With strained cells' levels (r²SCAN, without spin-orbit coupling), we obtain for HfI$_2$ in P6$_3$/mmc, #194 (temperature: 600, bands: hse06, carriers: electrons, doping: 19) an electron deformation potential of 2.2 eV.
With strained cells' levels (r²SCAN, without spin-orbit coupling), we obtain for Cu2MoO4 in P2/c (temperature: 900, bands: hse06, carriers: electrons, doping: 19) an electron deformation potential of 1.6 eV.